crystal  space group  theory  result
rocksalt scandium nitride  -  rev-vdW-DF2  volume of the conventional unit cell (Z = 4) 90.87 Å³
B8P6SbAs  Amm2  PET-OMat-S (machine-learned potential)  unit-cell volume 407.0 Å³; number of formula units Z 2
Sc2Au2Cd3  R-3m, no. 166  PET-MAD-S 1.6 (machine-learned potential)  volume of the unit cell (hexagonal axes) 432.5 Å³; number of formula units Z 3
FeScO3  Pm-3m  r2SCAN+U  unit cell volume 54.55 Å³; number of formula units Z 1; volume per atom 10.91 Å³
Lu4O5  I2_12_12_1, no. 24  r2SCAN+rVV10  unit-cell volume 1101 Å³; number of atoms in the cell 72; volume per atom 15.29 Å³
chalcopyrite CdSiAs2  I-42d  DFT (PBEsol)  conventional cell volume 380.2 Å³; number of atoms in the cell 16
Ca2Pb4Se3S3  Pmmm  PET-OMat-S (machine-learned potential)  volume of the conventional unit cell 330.8 Å³; number of formula units Z 1
CaHf(BO3)2  R-3, no. 148  HSE06 hybrid DFT  conventional cell volume (hexagonal axes, 30 atoms) 339.3 Å³